Calculated properties

We ran DFT-r2SCAN on rhombohedral Ca3Al2(SeO3)6 (R-3c, #167) and found that its hole mass (in the ab plane) is 12 m_e and its hole mass (along c) is 18 m_e. We ran r2SCAN+rVV10 on CsAlGeSe3 (Cmcm) and found that its hole mass (along c) is 0.18 m_e, its hole mass (along a) is 0.49 m_e and its hole mass (along b) is 1.7 m_e. We ran DFT-r2SCAN on orthorhombic Ge2ON2 (Cmc2_1, #36) and found that its hole mass (along b) is 2.1 m_e, its hole mass (along c) is 4.5 m_e and its hole mass (along a) is 10 m_e. We ran DFT-r2SCAN on trigonal InGa2F9 (P321, #150) and found that its hole mass (in the ab plane) is 8.1 m_e and its hole mass (along c) is 5.9 m_e. When monoclinic SrAg2TeO6 (P2_1/c, #14) is calculated with DFT-r2SCAN, the hole mass (at 8° from [10−1]) is 0.98 m_e, the hole mass (along b) is 4.2 m_e and the hole mass (at 28° from [101]) is 7.0 m_e. We ran r2SCAN+rVV10 on rhombohedral CsTl2AsCl6 (R-3, #148) and found that its hole mass (in the ab plane) is 3.3 m_e and its hole mass (along c) is 3.8 m_e. When monoclinic CaPa2Se6 (C2/m, #12) is calculated with r2SCAN+rVV10, the hole mass (at 11° from [101]) is 0.87 m_e, the hole mass (along b) is 1.2 m_e and the hole mass (at 10° from [10−1]) is 4.0 m_e. When tetragonal Ba2Ca2Sb2O (I4/mmm, #139) is calculated with r2SCAN+rVV10, the hole mass (in the ab plane) is 0.19 m_e and the hole mass (along c) is 2.6 m_e. We ran r2SCAN+U on trigonal Sr3Fe2IrO9 (P-3m1, #164) and found that its hole mass (in the ab plane) is 3.8 m_e. We ran DFT-r2SCAN on Na2Zn3SnP4 (Cm) and found that its hole mass (along b) is 0.19 m_e, its hole mass (along c) is 0.81 m_e and its hole mass (normal to the bc plane) is 5.2 m_e. When C4H4BrKN2O3 (P21/c) is calculated with r2SCAN+rVV10, the hole mass (at 12° from c) is 22 m_e and the hole mass (at 12° from the normal to the bc plane) is 22 m_e. We ran DFT-r2SCAN on monoclinic NaLiTiS3 (P2_1/m, #11) and found that its hole mass (along b) is 0.55 m_e, its hole mass (at 8° from the normal to the ab plane) is 0.77 m_e and its hole mass (at 8° from a) is 3.0 m_e.